First-principles data

- monoclinic Sr3CdTa2O9 (#5): r2SCAN formation energy per atom -3.03 eV atom⁻¹
- monoclinic Rb2Ag2ThSe4 (#12): HSE06 computed band gap 1.91 eV
- monoclinic Cu2Si2AsP3 (#5): r2SCAN elastic stiffness constant C11 148 GPa, elastic stiffness constant C12 82.1 GPa, elastic stiffness constant C13 68.7 GPa, elastic stiffness constant C22 101 GPa, elastic stiffness constant C23 85.0 GPa, elastic stiffness constant C33 150 GPa
- orthorhombic Rb4F3Br (#47): HSE06 me* 0.46 m₀
- triclinic Na2AgICl6 (#1): r2SCAN+rVV10 convex hull distance ΔE_hull 70 meV per atom, cohesive energy 2.55 eV atom⁻¹, mass per unit volume 2.99 g/cm^3, heat of formation with spin-orbit effects included -1.071 eV atom⁻¹
- orthorhombic NbV2C (#63): the RPA on formation and cohesion (on r2SCAN's orbitals) E_f (RPA) -0.40 eV atom⁻¹
- amorphous Si12Ge8Te80: r2SCAN+rVV10 (remark: a learned potential made the glass) dens. 5.15 g/cm^3
- tetragonal Rb2TeBr6 (rubidium hexabromotellurate) (#87): diffusion Monte Carlo on cohesion (with LDA's fixed nodes) diffusion Monte Carlo cohesive energy 2.47 eV atom⁻¹
- Mo on InGaAs2(001): r2SCAN with HSE06 band edges (remark: this method failed a lab check: a barrier's change between two contacts on one III–V crystal; this method failed a lab check: a barrier's change between two nitrides or other such compounds on Si or Ge) φBn 0.0453 eV, φBp 0.474 eV
- monoclinic Zr2SSe3 (#12): LDA (remark: doubtful: it includes the strain energy of another functional's geometry) formation energy per atom -1.48 eV atom⁻¹
- tin monoxide (001)/tantalum(V) nitride (110) heterojunction: r2SCAN+rVV10 with HSE06 band edges valence-band edge of SnO above that of Ta3N5 1.73 eV, conduction-band edge of SnO above that of Ta3N5 -0.268 eV
- orthorhombic Cs2FeTe2 (#72): r2SCAN+rVV10 Fe–Te nearest-neighbor distance 2.67 angstrom, Cs–Te nearest-neighbor distance 3.73 angstrom
- L21 TiCo2Al, Pb_Al defect, sublattice concentration 1/8: MACE-MPA-0 (machine-learned potential) ΔE_sub 2.69 eV
- monoclinic Cs6Au3I2Br (#12): r2SCAN+rVV10 cesium 5p occupation number per atom 6.0, barycentre of the filled part of the Cs 5p band referenced to the valence band edge Ev -7.34 eV, gold 5d occupation number per atom 10, barycentre of the filled part of the Au 5d band referenced to the valence band edge Ev -1.07 eV, iodine 5p occupation number per atom 5.7, barycentre of the filled part of the I 5p band referenced to the valence band edge Ev -0.88 eV
- tetragonal MgCdZn2S4 (#121): r2SCAN average on-site force constant of Mg 119 N/m, average on-site force constant of Cd 104 N/m, average on-site force constant of Zn 101 N/m, average on-site force constant of S 140 N/m
- AgMg2AlS4 (I-42m): r2SCAN c-axis κ_lat at 300 K from first-principles Boltzmann transport (r²SCAN) 3.82 W m-1 K-1
- Zr5NbN6 (P-6m2): MS-PBEl formation energy per atom -1.54 eV atom⁻¹
- CsKH2I4 (I422): DD-RSH-CAM computed band gap 5.96 eV
- monoclinic Na2CaSnSTe3 (#8): B3LYP computed minimum direct energy gap 2.326 eV
- YScIrO6 (P-31c), at 300 K: r2SCAN cubic-to-harmonic force ratio in percent at classical thermal displacements 15, Γ_4ph as a percentage of Γ_total for heat-carrying phonons 4, percentage contribution of tunneling to thermal conductivity 4
- triclinic PuBr3F (#1): r2SCAN+rVV10 depth of the opposite-spin VBM below the overall VBM 0.14 eV, fully spin-polarised energy range at the bottom of the conduction band 1.20 eV
- LuFeO3 orthoferrite: r2SCAN+U shifted to the HSE06 gap refractive index n (λ → ∞) 2.20, ion-clamped dielectric constant 4.85, refractive index at 589 nm 2.28, birefringence in the long-wavelength limit 0.053, optical birefringence at 589 nm 0.062, Abbe's number 19
- Hf2SnGeO8 (C222): r2SCAN atomic volume 13.0 Å³ per atom
- BaSc2As2 (I4/mmm): r2SCAN+rVV10 formation energy per atom -1.28 eV atom⁻¹